{"formula": "BaCaSe4Sr2", "sg": "P2/m", "xc": "r²SCAN+rVV10", "rms displacement of Ca along the a axis at 298 K [Å]": 0.110, "root mean square displacement (RMSD) of Ca along the crystallographic b axis at 298 K [Å]": 0.110, "root-mean-square displacement of calcium along the c axis at 298 K [Å]": 0.105, "rms displacement of Se along the a axis at 298 K [Å]": 0.100, "root mean square displacement (RMSD) of Se along the crystallographic b axis at 298 K [Å]": 0.099, "root-mean-square displacement of selenium along the c axis at 298 K [Å]": 0.100}
{"formula": "Ag2CaO12V4", "sg": "P4/nbm", "xc": "DFT (r2SCAN)", "root-mean-square displacement of oxygen along the c axis at 298 K [Å]": 0.112, "u_rms,⊥c(O, 298 K) [Å]": 0.114}
{"formula": "AlGeP", "sg": "P3m1", "xc": "DFT (r2SCAN)", "root-mean-square displacement of aluminum along the c axis at 298 K [Å]": 0.084, "u_rms,⊥c(Al, 298 K) [Å]": 0.086, "root-mean-square displacement of germanium along the c axis at 298 K [Å]": 0.081, "u_rms,⊥c(Ge, 298 K) [Å]": 0.083, "root-mean-square displacement of phosphorus along the c axis at 298 K [Å]": 0.081, "u_rms,⊥c(P, 298 K) [Å]": 0.080}
{"formula": "Ba3TeSe2", "sg": "P-3m1", "xc": "r²SCAN+rVV10", "root-mean-square displacement of barium along the c axis at 298 K [Å]": 0.106, "u_rms,⊥c(Ba, 298 K) [Å]": 0.104, "root-mean-square displacement of tellurium along the c axis at 298 K [Å]": 0.105, "u_rms,⊥c(Te, 298 K) [Å]": 0.108, "root-mean-square displacement of selenium along the c axis at 298 K [Å]": 0.109, "u_rms,⊥c(Se, 298 K) [Å]": 0.106}
{"formula": "AsBaO6V", "sg": "P21/c", "xc": "DFT (r2SCAN)", "rms displacement of As along the a axis at 298 K [Å]": 0.098, "root mean square displacement (RMSD) of As along the crystallographic b axis at 298 K [Å]": 0.077, "root-mean-square displacement of arsenic along the c axis at 298 K [Å]": 0.078, "rms displacement of O along the a axis at 298 K [Å]": 0.123, "root mean square displacement (RMSD) of O along the crystallographic b axis at 298 K [Å]": 0.103, "root-mean-square displacement of oxygen along the c axis at 298 K [Å]": 0.112}
{"formula": "LaMg2ZnP3", "sg": "P63/mmc", "xc": "DFT (r2SCAN)", "root-mean-square displacement of lanthanum along the c axis at 298 K [Å]": 0.089, "u_rms,⊥c(La, 298 K) [Å]": 0.075, "root-mean-square displacement of magnesium along the c axis at 298 K [Å]": 0.087, "u_rms,⊥c(Mg, 298 K) [Å]": 0.102, "root-mean-square displacement of zinc along the c axis at 298 K [Å]": 0.153, "u_rms,⊥c(Zn, 298 K) [Å]": 0.104}
{"formula": "CoNbO4", "sg": "C2/m", "xc": "r²SCAN+U", "rms displacement of Co along the a axis at 298 K [Å]": 0.053, "root mean square displacement (RMSD) of Co along the crystallographic b axis at 298 K [Å]": 0.054, "root-mean-square displacement of cobalt along the c axis at 298 K [Å]": 0.050, "rms displacement of Nb along the a axis at 298 K [Å]": 0.052, "root mean square displacement (RMSD) of Nb along the crystallographic b axis at 298 K [Å]": 0.055, "root-mean-square displacement of niobium along the c axis at 298 K [Å]": 0.051}
{"formula": "TbVO3", "sg": "Pnma", "xc": "r²SCAN+U", "rms displacement of O along the a axis at 298 K [Å]": 0.071, "root mean square displacement (RMSD) of O along the crystallographic b axis at 298 K [Å]": 0.073, "root-mean-square displacement of oxygen along the c axis at 298 K [Å]": 0.072}